DFT results

Formula; Space group; Case; Method; Remark; Result
manganese hydrazinium sulfate (Mn(N2H5)2(SO4)2); P-1; -; r²SCAN+U+rVV10; -; "single-axis rms displacement u_rms (Mn, 298 K) 0.111 Å; single-axis rms displacement u_rms (N, 298 K) 0.119 Å; single-axis rms displacement u_rms (H, 298 K) 0.185 Å; single-axis rms displacement u_rms (S, 298 K) 0.102 Å; single-axis rms displacement u_rms (O, 298 K) 0.132 Å"
RuIrPdPt; P4mm; -; r²SCAN; -; V/N 14.5 Å3/atom
calcite-type indium(III) borate; -; -; a model fitted to full electron-phonon transport (PBEsol, on bands fitted to HSE06's); not converged; maximum p-type power factor (direction-averaged, from a model fitted to full matrix elements) 8.6 μW/(cm K²)
Zr3Cu2Al; P4/mmm; -; r²SCAN; -; volume scaling exponent of the magnetic moment 1.05
NdNiGa4; Cmcm; -; r²SCAN; metallic, and in good metals electrons carry most of the heat; "Pugh's ratio B/G 1.76; longitudinal speed of sound 4.60 km s⁻¹; transverse sound velocity 2.61 km s⁻¹; average sound velocity 2.90 km s⁻¹; Debye temperature 333 K; lower limit of lattice thermal conductivity 0.81 W/m-K"
CaReN2; P4/mmm; -; r²SCAN; -; V/N 12.4 Å3/atom
Ba2AgO2F2; I4/mmm; -; r²SCAN; -; "daylight transmittance of a 10 nm film 95 %; hyperbolic spectral bandwidth Δ(ħω) 1.37 eV; average interband dielectric loss factor ε″ over the 800–2500 nm band 0.08"
TaNb2MoCo2; Fmm2; -; r²SCAN; -; "DOS within ~0.2 eV of EF 0.879 states/eV per atom; Drude plasma energy ħω_p averaged over directions 3.046 eV; orientationally averaged ρλ figure of merit 14.90 10⁻¹⁶ Ω m²"
RuIn3; P42/mnm; -; r²SCAN; -; incompressibility 94 GPa
GdCdGa; P-62m; -; r²SCAN; -; maximum spin moment within an atomic sphere 7.17 μ_B
Al2SbAs; P-4m2; As_i defect, in the growth regime where the defect forms most readily; r²SCAN+rVV10 with HSE06 band edges; -; "formation energy in the +1 charge state with the Fermi level at the valence band maximum 2.91 eV; formation energy in the 0 charge state with the Fermi level at the valence band maximum 3.18 eV; formation energy in the -1 charge state with the Fermi level at the valence band maximum 3.92 eV"
Y3Co4B4N3; I4/mmm; (103) surface, top layer Y, then Co; r²SCAN; -; work function Φ 3.45 eV
Ni5SiSe2; I4/mmm; 2D form, 3-layer-thick film; r²SCAN+D3(BJ); -; energy of cleavage 0.67 J m-2
Rb3Al2H9; P63/mmc; -; r²SCAN shifted to the HSE06 gap; -; "index of refraction at 589 nm for light polarized perpendicular to the c-axis 1.69; n (E ∥ c, λ = 589 nm) 1.73"
ScZr5N4; C2/m; (20-1) surface, top layer half a layer of Zr, then Zr and 2 N; r²SCAN; -; outward shift δz of outer Zr atoms with respect to mid-slab -0.41 Å
Ba3SrMg2Si4O14; Cm; electron transport; HSE06 + spin-orbit coupling; -; "maximum PF/τ at 300 K 2.8 ×10¹⁰ W/(m K² s); maximum PF/τ at 600 K 7.7 ×10¹⁰ W/(m K² s); maximum PF/τ at 900 K 14 ×10¹⁰ W/(m K² s)"
Pb3VCl8; C222; -; r²SCAN+U+rVV10; -; "effective hole mass along the crystallographic c axis 2.4 m_0; effective hole mass parallel to a 2.6 m_0; b-axis hole effective mass 12 m_0"
CuCoF4; Immm; -; MGGAC; doubtful: the gap is so narrow that the bands may be crossed or inverted; calculated E_gap 0.12 eV
ScCu3Zn9; C2/m; -; r²SCAN; -; density of electronic states at εF 0.39 per eV per atom
zinc blende magnesium selenide; F-43m; -; r²SCAN; -; V/N 26.3 Å3/atom
Sc6Cu5Ge; Immm; -; r²SCAN; -; "position of the reflectivity dip 470 nm; reflectance at the dip 35 %"
C24H12B2N4S4; P-1; external pressure of 1.5 GPa; rVV10; without LO-TO splitting; maximum zone-center phonon frequency (no LO-TO splitting) 3147 cm⁻¹
Sr3BiRhO6; R-3c; T/K = 300; r²SCAN; -; "cutoff frequency for 50% of the phonon heat transport 51 cm⁻¹; cutoff frequency for 90% of the phonon heat transport 168 cm⁻¹"
zinc metasilicate (ZnSiO3); Pnma; (001) surface, 9.6 Å thick film; r²SCAN; -; surface energy γ 1.35 J m-2